- HfWMo2N4 (space group P3m1): MACE-MPA-0 (machine-learned potential) cell volume (Z = 1) 84.44 Å³
- Ba2SrGe12O27 (space group C2): r²SCAN cell volume (84 atoms) 1102 Å³
- NbRuCo2 (space group P4/mmm): r²SCAN cell volume 50.70 Å³, number of formula units Z 1
- Sb2STe2 (space group P2/m): LDA cell volume 282.3 Å³, number of formula units Z 2
- CdZn2Se3 (space group Cc): LDA cell volume (Z = 4) 565.4 Å³
- NiCuZn2Se4 (space group I-42m): r²SCAN cell volume (Z = 2) 336.7 Å³
- titanium(III) oxide (space group Fddd): r²SCAN+U cell volume (80 atoms) 884.8 Å³
- hcp aluminum (space group P6_3/mmc): MACE-MPA-0 (machine-learned potential) cell volume (2 atoms) 32.92 Å³, volume per atom 16.46 Å³
- hcp yttrium (space group P6_3/mmc): r²SCAN cell volume (2 atoms) 66.99 Å³
- Th3Si2 (space group P4/mbm): PBEsol cell volume 247.8 Å³, number of atoms in the cell 10
- Li2C2N2SeS (space group Pm): PBEsol cell volume 173.7 Å³, number of formula units Z 1
- KBrO4 (space group I41/a): r²SCAN cell volume 392.2 Å³, number of atoms in the cell 24, volume per atom 16.34 Å³
- Cd3HgS4 (space group Cmmm): PET-OMat-S (machine-learned potential) cell volume (16 atoms) 340.5 Å³
- InAl3P4 (space group Pm): PBEsol cell volume (8 atoms) 172.6 Å³
- ZrTiV10 (space group C2/m): r²SCAN+SOC cell volume 344.5 Å³, number of formula units Z 2
- AgAu2GeSe4 (space group I222): r²SCAN+rVV10 cell volume (Z = 2) 378.7 Å³